crystal; symmetry; system; theory; remark; result
tetragonal Mo5W4; No. 139; -; r²SCAN; metallic, and in good metals electrons carry most of the heat; "bulk over shear modulus 2.07; longitudinal sound speed 5.84 km/s; transverse sound speed 3.16 km/s; mean sound speed 3.53 km/s; Debye temperature 419 K; minimum lattice thermal conductivity 1.1 W/(m K)"
tetragonal Sr2Na; No. 139; -; r²SCAN; -; magnetic moment 0.0 μB/atom
monoclinic La2Si2O7; No. 12; -; r²SCAN; -; "electron mass (at 10° from c) 0.57 m_e; electron mass (along b) 0.83 m_e; electron mass (at 10° from the normal to the bc plane) 0.88 m_e"
SrMg4Zn; Pmma; neutral Sr vacancy, 48-atom cell, from the pure elements; PBEsol; -; formation energy 2.1 eV
Pt5PdGe2Si; Amm2; (010) surface, 5.7 Å film; r2SCAN+D3(BJ); -; work function 5.1 eV
rhombohedral SbSiTe3; No. 148; substitutional arsenic impurity at the tellurium site, under the most favorable growth conditions for the defect; r2SCAN+rVV10 with HSE06 band edges; -; formation energy with Fermi level in mid gap 0.03 eV
LiOsO2F2; P21/c; -; r2SCAN shifted to the HSE06 gap; -; "computed onset above band gap 0.12 eV; onset of direct absorption at 10 per μm 2.11 eV; direct absorption at 589 nm 9.2 per μm; efficiency of an ideal solar cell 0.5 μm thick by direct absorption 19.8 %"
tetragonal In2Y2Ca; No. 127; -; r²SCAN; -; computed band gap 0.0 eV